Simulation summary

Q: What does r2SCAN+U give for monoclinic KCrF3?
A: The volume of the unit cell (20 atoms) is 291.0 Å³.

Task: estimate the r2SCAN result for zinc-blende BeO.
Answer: cell volume 54.70 Å³ and number of formula units Z 4